I5K3Li2 (space group Imm2)
functional: DFT (PBEsol)
lowest zone-centre optic mode frequency (negative when imaginary): 30.51 cm-1
average electronic part of the relative permittivity: 3.092
long-wavelength index of refraction (isotropic average): 1.758

AsP11Sr4 (space group P1)
functional: HSE06 hybrid DFT
lowest zone-centre optic mode frequency (negative when imaginary): 30.07 cm-1

TiMnCoSn (space group F-43m), +1.5% biaxial strain in the (001) plane
functional: HSE06 hybrid DFT
lowest zone-centre optic mode frequency (negative when imaginary): 221.4 cm-1

TiCu2Al (space group Fm-3m)
functional: HSE06 hybrid DFT
lowest zone-centre optic mode frequency (negative when imaginary): 146.5 cm-1

La2O4SeTeY2 (space group Amm2), +2% (001) biaxial strain
functional: DFT (PBEsol)
lowest zone-centre optic mode frequency (negative when imaginary): 47.40 cm-1
average electronic part of the relative permittivity: 6.752
long-wavelength index of refraction (isotropic average): 2.599

IrLiSe2 (space group P-3m1), same cell size and shape as LiIrS2
functional: r2SCAN+D3(BJ)-ATM
lowest zone-centre optic mode frequency (negative when imaginary): 184.9 cm-1

LaO9Sc5 (space group Cm)
functional: DFT (PBEsol)
lowest zone-centre optic mode frequency (negative when imaginary): 95.40 cm-1
average electronic part of the relative permittivity: 5.062
long-wavelength index of refraction (isotropic average): 2.250

Si2SnGe (space group Cc), +2% uniaxial strain along [001], other dimensions held
functional: HSEsol
lowest zone-centre optic mode frequency (negative when imaginary): 80.90 cm-1

Cd3Hg2S5 (space group R3m)
functional: DFT (PBEsol)
lowest zone-centre optic mode frequency (negative when imaginary): 21.88 cm-1

MgSe (space group R3m), +0.8% uniaxial strain parallel to [1-100]
functional: PET-MAD-S 1.6+D3(BJ) (machine-learned potential)
lowest zone-centre optic mode frequency (negative when imaginary): 50.90 cm-1
average lattice thermal conductivity at room temperature: 16.93 W m-1 K-1
lattice thermal conductivity κ_⊥ (normal to c) at room temperature: 18.02 W m-1 K-1
κ_L along the c axis at room temperature: 14.77 W m-1 K-1
Tr(κ_L)/3 at room temperature with zero isotopic mass variance: 18.46 W m-1 K-1

As4B3Ga (space group P-3m1)
functional: DFT (PBEsol)
lowest zone-centre optic mode frequency (negative when imaginary): -38.36 cm-1

Ba2BiLaO6 (space group Fm-3m)
functional: DFT (PBEsol)
lowest zone-centre optic mode frequency (negative when imaginary): -149.0 cm-1

NbZn2Zr3 (space group P4/mmm)
functional: HSE06 hybrid DFT
lowest zone-centre optic mode frequency (negative when imaginary): 86.46 cm-1

NbRh3 (space group Pm-3m), -3% (110) biaxial strain
functional: HSE06 hybrid DFT
lowest zone-centre optic mode frequency (negative when imaginary): 137.5 cm-1

AlMo2N4Ti (space group P3m1)
functional: DFT (PBEsol)
lowest zone-centre optic mode frequency (negative when imaginary): 79.75 cm-1

NbP2Ta (space group Pmm2), +0.75% (010) biaxial strain
functional: r2SCAN meta-GGA
lowest zone-centre optic mode frequency (negative when imaginary): 82.63 cm-1